formula  symmetry  functional  remark  result
ordered Ge₀.₇₅Si₀.₂₅O₂  Immm  DFT (r2SCAN)  -  volume of the unit cell (24 atoms) 214.0 Å³; volume per atom 8.918 Å³
PCoS₃  P4mm  rev-vdW-DF2  -  unit cell volume (5 atoms) 89.11 Å³
Cr3Si-type Nb₃Os  -  DFT (PBE)  -  volume of the conventional unit cell (Z = 2) 138.0 Å³
Ba₂HfS₂Se₂  I4/mmm  hybrid DFT (HSE06)  -  unit-cell volume (14 atoms) 403.6 Å³; volume per atom 28.83 Å³
Y2Zn2O5  P21/c  DFT (r2SCAN)  -  unit cell volume 976.3 Å³; number of atoms in the cell 72
Cd₂SSe  Pmc2₁  Stillinger-Weber (force field)  -  unit cell volume 209.8 Å³; number of formula units Z 2; volume per atom 26.23 Å³
BaLaFeSbO₆  Cm  DFT (r2SCAN)  -  unit cell volume (20 atoms) 267.8 Å³; volume per atom 13.39 Å³
ZrSi₂GeO₈  Cm  DFT (PBEsol)  -  cell volume V (Z = 2) 251.9 Å³
cobalt distannide  I4/mcm  DFT (r2SCAN)  -  unit cell volume 216.2 Å³; number of atoms in the cell 12
Ag₂CdGeS₂Te₂  Fmm2  HISS  -  volume of the conventional unit cell (32 atoms) 871.6 Å³
CrRuIrGa  F4̄3m  PET-OMat-S (machine-learned potential)  not the ground state  conventional cell volume 220.7 Å³; number of atoms in the cell 16; volume per atom 13.80 Å³
GaIn2AlN4  Cmmm  hybrid DFT (HSE06)  -  unit cell volume (16 atoms) 176.7 Å³; volume per atom 11.05 Å³
CuRu₂O₆  Immm  r2SCAN+U  -  unit cell volume 393.1 Å³; number of atoms in the cell 36; volume per atom 10.92 Å³
BaPt₄Cd  F4̄3m  DFT (PBEsol)  -  volume of the conventional unit cell (Z = 4) 456.7 Å³
Zr₆CN₅  P2/m  DFT (r2SCAN)  -  volume of the unit cell (12 atoms) 146.9 Å³; volume per atom 12.24 Å³
Al₃VO₇  R3m  DFT (r2SCAN)  -  volume of the unit cell (hexagonal axes) 360.7 Å³; number of atoms in the cell 33; volume per atom 10.93 Å³
Ga₆AlP₃As₄  R3m  DFT (PBEsol)  -  unit cell volume (hexagonal axes, 42 atoms) 906.4 Å³
Gd8Fe8Br3  P3m1  r2SCAN+rVV10  -  volume of the conventional unit cell 433.6 Å³; number of formula units Z 1
Sr₆N₃HI₂  P3̄m1  r2SCAN+rVV10  -  volume of the conventional unit cell 290.2 Å³; number of formula units Z 1; volume per atom 24.18 Å³
Fe₃Co₃Pt₂Ni₂  P4mm  EAM (force field)  doubtful: it relaxed to a cell whose proportions differ from the given one's by over 8%  volume of the conventional unit cell 116.4 Å³; number of formula units Z 1
NaO₂Cl  Cmcm  r2SCAN+D4  -  cell volume (Z = 4) 235.3 Å³; volume per atom 14.70 Å³
MgI2O8  P-1  DFT (r2SCAN)  -  conventional cell volume (Z = 1) 135.4 Å³
ordered Cs₁.₅K₁.₅As  R3̄m  DFT (r2SCAN)  -  unit cell volume (hexagonal axes) 1242 Å³; number of atoms in the cell 24
HfTa₅W₆  Immm  PET-OMat-S (machine-learned potential)  -  unit-cell volume 415.1 Å³; number of atoms in the cell 24